{"formula": "celestine (strontium sulfate)", "sg": "Pnma", "case": "N on the O site, 8d site (0.08, 0.02, 0.81), growth conditions most favorable to the defect", "xc": "r²SCAN with HSE06 band edges", "E_form (E_F at midgap) [eV]": 2.30}
{"formula": "HfAgCsTe3", "sg": "P21/m", "case": "Ag-on-Cs antisite, in the growth environment that most promotes this defect", "xc": "r²SCAN+rVV10 with HSE06 band edges", "E_form (E_F at midgap) [eV]": 0.81}
{"formula": "Sr4Se3S", "sg": "R-3m", "case": "vacancy on the Se sublattice, growth environment most conducive to this defect, lattice site 6c (0, 0, 0.25)", "xc": "r²SCAN+rVV10 with HSE06 band edges", "remark": "further charges may be stable", "E_form (E_F at midgap) [eV]": -0.57}
{"formula": "Ca8AsP3I4", "sg": "R-3m", "case": "I on P's site, in the growth that favours it most", "xc": "r²SCAN+rVV10 with HSE06 band edges", "remark": "further charges may be stable", "E_form (E_F at midgap) [eV]": -0.58}
{"formula": "27R-silicon carbide", "case": "B on the Si site, Wyckoff site 3a, (x, y, z) = (0, 0, 0.44), atomic chemical potentials minimizing the defect formation energy", "xc": "r²SCAN with HSE06 band edges", "remark": "further charges may be stable", "E_form (E_F at midgap) [eV]": 1.51}
{"formula": "AlYBa2Se5", "sg": "P-1", "case": "Mg on the Al site, in the growth environment that most promotes this defect", "xc": "r²SCAN+rVV10 with HSE06 band edges", "remark": "further charges may be stable", "E_form (E_F at midgap) [eV]": 0.32}
{"formula": "CuPt-ordered Ga2AsP", "case": "vacancy on the Ga sublattice, Wyckoff site 3a, (x, y, z) = (0, 0, 0), atomic chemical potentials minimizing the defect formation energy", "xc": "r²SCAN with HSE06 band edges", "remark": "further charges may be stable", "E_form (E_F at midgap) [eV]": 2.26}
{"formula": "Sn2Zn2As3P", "sg": "C2", "case": "vacancy on the P sublattice, in the growth environment that most promotes this defect", "xc": "r²SCAN+rVV10 with HSE06 band edges", "remark": "further charges may be stable", "E_form (E_F at midgap) [eV]": 1.38}
{"formula": "Au2SrO4", "sg": "I41/a", "case": "Au-on-Sr antisite, reservoirs: phases into which the host would decompose", "xc": "r²SCAN with HSE06 band edges", "E_form (E_F at midgap) [eV]": 3.64}
{"formula": "wolframite indium tantalate", "sg": "P2/c", "case": "Cl on the O site, 4g site at (0.24, 0.12, 0.6), under growth conditions most favorable to the defect", "xc": "r²SCAN with HSE06 band edges", "E_form (E_F at midgap) [eV]": 1.28}
{"formula": "Cu2MgSnS4 (copper magnesium tin sulfide)", "sg": "I-42m", "case": "N on the S site, in the growth environment that most promotes this defect", "xc": "r²SCAN with HSE06 band edges", "E_form (E_F at midgap) [eV]": 2.64}
{"formula": "BeCd3Se4", "sg": "P-43m", "case": "vacancy on the Cd sublattice, in the growth environment that most promotes this defect", "xc": "r²SCAN+rVV10 with HSE06 band edges", "remark": "further charges may be stable", "E_form (E_F at midgap) [eV]": 1.41}
{"formula": "RhAs2", "sg": "P21/c", "case": "C on As's site, site 4e at 0.16 0.13 0.82, in the growth that favours it most", "xc": "r²SCAN with HSE06 band edges", "E_form (E_F at midgap) [eV]": 3.30}
{"formula": "Ba3P2Se8", "sg": "P21/c", "case": "Y on the Ba site, 4e site at (0.08, 0.01, 0.15), most favorable growth conditions for the defect", "xc": "r²SCAN+rVV10 with HSE06 band edges", "remark": "further charges may be stable", "E_form (E_F at midgap) [eV]": 1.47}
{"formula": "α-germanium telluride", "case": "Zr on the Ge site, in the growth environment that most promotes this defect", "xc": "r²SCAN+rVV10 with HSE06 band edges", "remark": "further charges may be stable", "E_form (E_F at midgap) [eV]": 2.00}
{"formula": "Tl3Cu3Ta2S8", "sg": "C2", "case": "Ti on Ta's site, in the growth that favours it most", "xc": "r²SCAN+rVV10 with HSE06 band edges", "remark": "further charges may be stable", "E_form (E_F at midgap) [eV]": -0.02}
{"formula": "Mg2Si2AsP3", "sg": "C2", "case": "C on the As site, in the growth environment that most promotes this defect", "xc": "r²SCAN with HSE06 band edges", "remark": "further charges may be stable", "E_form (E_F at midgap) [eV]": 2.39}
{"formula": "InCu2BSe4", "sg": "I-4", "case": "H interstitial, in the growth environment that most promotes this defect", "xc": "r²SCAN with HSE06 band edges", "E_form (E_F at midgap) [eV]": 1.49}
{"formula": "SrCa5O6", "sg": "C2/m", "case": "Ca vacancy, site 4g at 0 0.33 0, in the growth that favours it most", "xc": "r²SCAN with HSE06 band edges", "E_form (E_F at midgap) [eV]": 0.32}
{"formula": "AlIn2As3", "sg": "I-4m2", "case": "vacancy on the Al sublattice, in the growth environment that most promotes this defect", "xc": "r²SCAN+rVV10 with HSE06 band edges", "E_form (E_F at midgap) [eV]": 2.47}
{"formula": "Ca2BiF", "sg": "P21/c", "case": "interstitial H, in the growth that favours it most", "xc": "r²SCAN+rVV10 with HSE06 band edges", "E_form (E_F at midgap) [eV]": 0.98}
{"formula": "CsK2HoP2O8", "sg": "P-3m1", "case": "vacancy on the K sublattice, in the growth environment that most promotes this defect", "xc": "r²SCAN with HSE06 band edges", "remark": "further charges may be stable", "E_form (E_F at midgap) [eV]": -0.72}
{"formula": "CdZn3Se4", "sg": "Amm2", "case": "Se on Cd's site, in the growth that favours it most", "xc": "r²SCAN+rVV10 with HSE06 band edges", "remark": "further charges may be stable", "E_form (E_F at midgap) [eV]": 1.49}
{"formula": "Cs3Pr2PmS6", "sg": "C2/m", "case": "Pm on Pr's site, in the growth that favours it most", "xc": "r²SCAN+rVV10 with HSE06 band edges", "E_form (E_F at midgap) [eV]": 0.00}
{"formula": "CaSnO3", "sg": "Pnma", "case": "N on O's site, site 8d at 0.2 0.55 0.7, in the growth that favours it most", "xc": "r²SCAN with HSE06 band edges", "E_form (E_F at midgap) [eV]": 3.21}
{"formula": "SbP5O14", "sg": "Pnma", "case": "S on the O site, 8d site (0.01, 0.63, 0.16), growth conditions most favorable to the defect", "xc": "r²SCAN with HSE06 band edges", "remark": "further charges may be stable", "E_form (E_F at midgap) [eV]": 0.61}
{"formula": "stannite-type GaZn2CuSe4", "case": "vacancy on the Cu sublattice, in the growth environment that most promotes this defect", "xc": "r²SCAN with HSE06 band edges", "E_form (E_F at midgap) [eV]": -0.07}
{"formula": "SrGa2O4 (strontium gallate)", "sg": "P21/c", "case": "N on the O site, 4e site at (0.15, 0.24, 0.08), most favorable growth conditions for the defect", "xc": "r²SCAN with HSE06 band edges", "E_form (E_F at midgap) [eV]": 2.29}
{"formula": "AlScN2", "sg": "Pmc21", "case": "H interstitial, in the growth environment that most promotes this defect", "xc": "r²SCAN with HSE06 band edges", "E_form (E_F at midgap) [eV]": 1.46}
{"formula": "Al2GaAs3", "sg": "Cc", "case": "O on the As site, Wyckoff site 4a, (x, y, z) = (0.37, 0.25, 0.63), atomic chemical potentials minimizing the defect formation energy", "xc": "r²SCAN with HSE06 band edges", "remark": "further charges may be stable", "E_form (E_F at midgap) [eV]": 2.73}
{"formula": "BiInS3", "sg": "Pnma", "case": "Bi vacancy, in the growth that favours it most", "xc": "r²SCAN+rVV10 with HSE06 band edges", "remark": "further charges may be stable", "E_form (E_F at midgap) [eV]": 1.58}
{"formula": "CaMgSi2O6", "sg": "C2/c", "case": "O vacancy, site 8f at 0.13 0.1 0.69, in the growth that favours it most", "xc": "r²SCAN with HSE06 band edges", "remark": "further charges may be stable", "E_form (E_F at midgap) [eV]": 0.99}